First-principles data

MgSeO<sub>3</sub>·6H<sub>2</sub>O (space group R3) by r2SCAN+rVV10 shifted to the HSE06 gap → refractive index in the long-wavelength limit 1.56, ion-clamped dielectric constant 2.45, refractive index n (λ = 589 nm) 1.58, long-wavelength refractive-index anisotropy 0.061, birefringence at 589 nm 0.065, Abbe value 56
TaZn2Ga (space group P4/mmm) by Ziman's formula (on r2SCAN's electron-phonon coupling, with PBEsol's spin-orbit correction) → temperature coefficient of the phonon-limited resistivity at 300 K (r2SCAN, with any spin-orbit correction) 0.363 % per K
Pu<sub>3</sub>Sb (space group Pm-3m) by r2SCAN+rVV10 → Drude plasma frequency 3.13 eV, rms band velocity at the Fermi level 1.71 ×10⁵ m/s, interconnect figure of merit ρλ 13.8 ×10⁻¹⁶ Ω m², current spin polarization -45 %
ZrF<sub>4</sub>·3H<sub>2</sub>O (space group P2<sub>1</sub>/c) by r2SCAN+rVV10 → DOS effective mass m<sub>d</sub>* of the conduction band 12 mₑ, CB effective density of states at 300 K 1.1e+21 cm^-3, CB1–CB2 separation 0.00 eV, effective mass of holes 27 mₑ, valence band DOS mass 18 mₑ, effective density of states in the valence band at 300 K 1.9e+21 cm^-3
NaBiSnS3 (space group P21/m) by r2SCAN shifted to the HSE06 gap + spin-orbit coupling → calculated offset of the absorption onset above the band gap 0.14 eV, direct absorption edge (α = 10 μm⁻¹) 2.01 eV, α<sub>dir</sub>(589 nm) 12 per μm, η<sub>max</sub> of an ideal 0.5 μm thick solar cell (direct transitions only) 26.8 %
RhCoBaGe<sub>2</sub> (space group I-4m2) by SevenNet-l3i5 (machine-learned potential) → lowest optical-branch frequency at the BZ center (negative for an imaginary mode) 80.42 cm⁻¹
PdVSe5 (space group Cmcm) by r2SCAN+rVV10 → 4d-projected local density of states at the Fermi level per eV per palladium atom 0.16, 3d-projected local density of states at the Fermi level per eV per vanadium atom 0.26, 4p-projected local density of states at the Fermi level per eV per selenium atom 0.23
CrCuTl<sub>2</sub>S<sub>4</sub> (space group Fddd) by r2SCAN → magnitude of m<sub>s</sub>(Cr) with SOC 1.24 μB, net spin moment μ<sub>S</sub> from a spin-orbit calculation 1.00 μB per formula unit
Ir on 3C-SiC(100) by r2SCAN → interfacial energy per unit area (γ<sub>int</sub>) 1.17 J/m2
Sc<sub>2</sub>CF<sub>2</sub> (space group P-3m1), Sc vacancy (V<sub>Sc</sub>) by r2SCAN+rVV10 with HSE06 band edges → emission FWHM at 300 K for electron capture in charge state -1 0.45 eV
PdCuSbS<sub>3</sub> (space group P2<sub>1</sub>2<sub>1</sub>2<sub>1</sub>), interstitial Sb (Sb<sub>i</sub>), at the defect's most favorable μ limit by r2SCAN with HSE06 band edges (remark: further charges may be stable) → formation energy E<sub>f</sub> of the defect with charge +1 for a Fermi level at the top of the valence band 1.91 eV, formation energy E<sub>f</sub> of the defect with charge 0 for a Fermi level at the top of the valence band 3.23 eV, formation energy E<sub>f</sub> of the defect with charge -1 for a Fermi level at the top of the valence band 3.94 eV
AlSc<sub>2</sub>Y<sub>2</sub>N<sub>5</sub> (space group R3m), under uniaxial strain of -1% in the [1-100] direction by PET-OMAD-S+D3(BJ) (machine-learned potential) → mean atomic volume 11.5 A^3/atom
InAu<sub>3</sub>La<sub>2</sub> (space group Fmmm) by r2SCAN → hyperbolic spectral bandwidth Δ(ħω) 0.00 eV, average imaginary part of the interband relative permittivity (800–2500 nm) 38
Ba3MgGeN4 (space group Pnna) by r2SCAN → Ba 5p PDOS per atom integrated over occupied states 5.9, centroid of the occupied Ba 5p PDOS (E<sub>VBM</sub> = 0) -12.48 eV, Ge 4s PDOS per atom integrated over occupied states 1.0, centroid of the occupied Ge 4s PDOS (E<sub>VBM</sub> = 0) -10.06 eV, Ge 4p PDOS per atom integrated over occupied states 1.4, centroid of the occupied Ge 4p PDOS (E<sub>VBM</sub> = 0) -3.41 eV
nickel cobalt pyrophosphate (space group C2) by r2SCAN+U and HSE06 (remark: signs depend on the cell's orientation) → d14 coefficient 1.0 pC/N, d16 coefficient 16.3 pC/N, d21 coefficient -0.3 pC/N, d22 coefficient 0.5 pC/N, d23 coefficient -0.5 pC/N, d25 coefficient -0.6 pC/N
FeRh2IrO8 (space group Cmmm) by r2SCAN+U → shortest Ir–O bond length 1.92 angstrom, shortest Rh–O bond length 1.95 angstrom, shortest Fe–O bond length 1.96 angstrom
HfO<sub>2</sub>–Nb<sub>2</sub>O<sub>5</sub>–La<sub>2</sub>O<sub>3</sub>–SiO<sub>2</sub> glass (57.1 mol% HfO<sub>2</sub>, 23.8 mol% Nb<sub>2</sub>O<sub>5</sub>, 12.2 mol% La<sub>2</sub>O<sub>3</sub>, 6.8 mol% SiO<sub>2</sub>) by r2SCAN+rVV10 (remark: a learned potential made the glass) → electronic dielectric constant 4.29, static dielectric constant 21.1
Cs<sub>3</sub>Br<sub>2</sub>F (space group Cmcm) by r2SCAN+rVV10 → Bader volume averaged over Cs sites 38.6 Å^3, Bader volume averaged over Br sites 45.1 Å^3, Bader volume averaged over F sites 19.5 Å^3
CoMn<sub>3</sub>Hf<sub>2</sub> (space group P6<sub>3</sub>/mmc) by r2SCAN → ΔH<sub>f</sub> -0.20 eV per atom
Co4N (space group Pm-3m), Cl substituting for N, 1 in 8 by PBEsol → electronic density of states near the Fermi level (within about 0.4 eV) 1.153 states/eV per atom, spin polarization P close to the Fermi level -59.25 %, maximum site-projected spin moment 1.980 μB
CrCdSi<sub>4</sub>O<sub>10</sub> (space group P4/ncc), cell parameters taken from MgCrSi<sub>4</sub>O<sub>10</sub> by HISS → calculated electronic band gap 4.83 eV
In<sub>6</sub>AuPd<sub>5</sub> (space group P2/m), neutral C interstitial defect (C<sub>i</sub>), 24-atom supercell, referenced to the pure elements by PBEsol → energy of formation 3.98 eV
CoCu (space group R-3m), (02-21) surface by r2SCAN → WF 4.61 eV
ordered HgGe<sub>0.5</sub>Si<sub>0.5</sub>P<sub>2</sub> (space group I-4), hole carriers by HSE06 + spin-orbit coupling → (PF/τ)_max (300 K) 12 ×10¹⁰ W/(m K² s), (PF/τ)_max (600 K) 40 ×10¹⁰ W/(m K² s), (PF/τ)_max (900 K) 67 ×10¹⁰ W/(m K² s)